Calculated properties

compound  space group  functional  result
Pd₄Ni₂As₃  Amm2, No. 38  r2SCAN  electric field gradient Vzz at Ni -1.39 ×10²¹ V/m²; asymmetry parameter of the electric field gradient at Ni 0.32; size of the Ni NMR quadrupolar coupling CQ 5.46 MHz; highest Ni NQR frequency 2.77 MHz
SrPtP₂O₈  C2/m, No. 12  r2SCAN  electric field gradient Vzz at Sr -9.28 ×10²¹ V/m²; asymmetry parameter of the electric field gradient at Sr 0.24; size of the Sr NMR quadrupolar coupling CQ 68.5 MHz; highest Sr NQR frequency 11.4 MHz; electric field gradient Vzz at P -2.96 ×10²¹ V/m²; asymmetry parameter of the electric field gradient at P 0.10
Ga₄RhNi₃La₂  P-4m2, No. 115  r2SCAN  electric field gradient Vzz at La -2.01 ×10²¹ V/m²; asymmetry parameter of the electric field gradient at La 0.30; size of the La NMR quadrupolar coupling CQ 10.0 MHz; highest La NQR frequency 2.13 MHz; electric field gradient Vzz at Rh 4.71 ×10²¹ V/m²; asymmetry parameter of the electric field gradient at Rh 0.00
CdK₄Br₆  R-3c, No. 167  r2SCAN+rVV10  electric field gradient Vzz at Cd -0.10 ×10²¹ V/m²; asymmetry parameter of the electric field gradient at Cd 0.00; electric field gradient Vzz at Br 13.0 ×10²¹ V/m²; asymmetry parameter of the electric field gradient at Br 0.21; size of the Br NMR quadrupolar coupling CQ 96.9 MHz; highest Br NQR frequency 48.8 MHz